DFT results

ScRh4Sn2 in R-3m by r2SCAN → volume 17.3 Å³ per atom
Fm-3m BaO(100) on P21/c TaON(111) by r2SCAN+rVV10 with HSE06 band edges → valence offset (film less substrate) 2.22 eV, conduction offset (film less substrate) 2.36 eV
HfZr2Bi3 in Cmcm by r2SCAN+rVV10 → mean interband ε2 from 800 to 2500 nm 27
palmierite-type Nb₂Ba₃O₈(0001), atoms: as cut by r2SCAN → surface semilocal ionisation energy 3.92 eV, surface semilocal electron affinity -1.35 eV
BiSb₃Te₆ in Cm, no. 8, Sb_Bi, in the growth that favours it most by r2SCAN+rVV10 with HSE06 band edges → formation energy with Fermi level at valence band top (charge 0) -0.06 eV
Ta2SiP3 in P-4m2 by MACE-MPA-0 (machine-learned potential) → lowest optical phonon at the zone centre (negative if imaginary) 75.90 cm⁻¹
CuLi₃O₃(101) in P4₂/mnm, no. 136 by r2SCAN+rVV10 → surface energy 0.85 J/m²
carlfriesite (CaTe₃O₈) by r2SCAN → vibrational free energy (50 K) 67 meV/atom, vibrational free energy (100 K) 65 meV/atom, vibrational free energy (200 K) 56 meV/atom, vibrational free energy (298 K) 39 meV/atom, vibrational free energy (600 K) -47 meV/atom, vibrational free energy (1000 K) -217 meV/atom
Bi₄Sc₅Se in Immm, no. 71 by SevenNet-l3i5 (machine-learned potential) (remark: without LO-TO splitting) → highest zone-center phonon frequency 193 cm⁻¹
Fm-3m MgO(100) on Fm-3m NiO(100) by r2SCAN+rVV10 → work of separation 2.64 J/m², shortest distance across 2.09 Å, interface dipole -1.01 eV
ErLa₂Cs₃Te₆ in C2/m, no. 12 by r2SCAN+rVV10 shifted to the HSE06 gap → refractive index at long wavelengths 2.42, electronic permittivity 5.88, refractive index at 589 nm 2.70, birefringence at long wavelengths 0.113, birefringence at 589 nm 0.203, onset of direct absorption at 1 per μm 2.71 eV
AlAu₃Mn in Cmcm, no. 63 by r2SCAN → log moment slope with log volume 0.36, hydrostatic bulk modulus 133 GPa
molybdenum trisulphide (MoS₃) in Imma, no. 74 by SCAN+rVV10 → density of states within about 0.4 eV of the Fermi level 0.605 states/eV per atom
Mn₄Be₃Si₃O₁₂Se in P4̄3n, no. 218 by HSE06 → calculated least direct gap 4.57 eV
NbAg₃Te₂S₂ in Cmm2, no. 35 by r2SCAN+rVV10 and r2SCAN → strongest infrared line 390 cm-1, strongest infrared line's intensity 205 km/mol, total infrared intensity 425 km/mol, highest polar longitudinal frequency 399 cm-1
TiLa₈ in I4/mmm, no. 139 by r2SCAN → volume 34.7 Å³ per atom